First-principles data

Ge/Si interface grown on Si0.03125Ge0.96875(110)
functional: HSE06 + spin-orbit coupling
CBO (Si relative to Ge): -0.442 eV
VBO (Ge relative to Si): 0.588 eV
theoretical energy gap of Ge: 0.710 eV
theoretical energy gap of Si: 0.856 eV
experimental value: the interface of Si with Ge: conduction band offset 0.12 eV (Si's edge is the higher, 298 K, n-n heterojunction, Ge grown on cleaved Si, capacitance-voltage), valence band offset 0.74 eV (in size, Ge grown on Si, not strain-free)

4H-silicon carbide, Co interstitial defect (Co_i)
functional: hybrid DFT (HSE06)
trap level Et − Ev (0/-): 2.01 eV
trap depth Ec − Et (0/-): 1.13 eV

AuInSe2 (I-42m)
functional: DFT (r2SCAN)
calculated density: 6.74 g/cc
formation energy with respect to competing phases: -9 meV per atom
cohesive energy Ec: 3.19 eV/atom

La5Sn (Cmmm)
functional: DFT (r2SCAN)
d ln M/d ln V: 16.7
bulk modulus −V(∂P/∂V): 32.4 GPa

AgScV2O7 (C2)
functional: GW (G₀W₀@r2SCAN)
theoretical lowest direct bandgap: 3.89 eV
QP weight at the VBM: 0.72
quasiparticle weight at the conduction band minimum: 0.73
theoretical SOC-corrected band gap: 3.63 eV
theoretical Eg^dir (with SOC): 3.82 eV

Ruddlesden-Popper Sr4Ru3O10 (I4/mmm)
functional: DFT (r2SCAN)
Curie temp.: 322 K
mean-field transition temperature TMF: 695 K
Curie–Weiss temperature: 695 K
total magnon bandwidth W_mag: 507 meV
experimental value: Sr4Ru3O10 (Pbam): Curie temperature 105 K, Curie-Weiss temperature 105 K (in the basal plane, Pauli susceptibility subtracted, field 0.1 T, magnetic susceptibility)

CsSrCrF6 (Imma)
functional: r2SCAN+U shifted to the HSE06 gap
RI (long-wavelength limit): 1.48
electronic contribution to the dielectric constant: 2.20
589 nm refractive index: 1.49
static electronic birefringence: 0.024
Δn(589 nm): 0.025
Abbe number (νd): 80

PrInO3 (Pnma), Zr on Pr's site
functional: hybrid DFT (HSE06)
remark: further charges may be stable; 4f levels left out
trap level Et − Ev (+/-): 4.17 eV
trap depth Ec − Et (+/-): 0.04 eV